Simulation summary

CsYZnSe3 [Cmcm] (element: Cs) was studied in a learned potential, harmonic, at constant volume, on a structure that the potential relaxed and DFT didn't, where its lattice specific heat C_v at 298 K (harmonic phonons, ML potential) equals 144.0 J/(mol K).